Simulation summary

Calculations on the yttrium bismuth sulfide Y3BiS6 (P21/m) with r2SCAN yield a K of 62.6 GPa.
Calculations on C16H16N2O4Zn (P2/c) with r2SCAN+rVV10 yield a K of 9.1 GPa.
With r2SCAN, we obtain for LaCoN3 (P-1) a K of 58.2 GPa.
With r2SCAN, we obtain for the zinc tin oxide ZnSnO2 (C2/m) a K of 38.0 GPa.
Calculations on the scandium indium sulfide ScIn3S6 (R3) with r2SCAN yield a K of 84.2 GPa.
With r2SCAN+rVV10, we obtain for the sodium strontium antimonide NaSrSb (P-62m) a K of 32.4 GPa.
With r2SCAN, we obtain for the cobalt palladium platinum silicide Co2PdPtSi2 (P4mm) a K of 218 GPa.
With r2SCAN, we obtain for the vanadium chromium carbide VCrC (P21212) a K of 178 GPa.
Calculations on TiCoAl2 (P4/mmm) with r2SCAN yield a K of 126 GPa.
With r2SCAN, we obtain for Sc3RhZn intermetallic (Cmcm) a K of 85.9 GPa.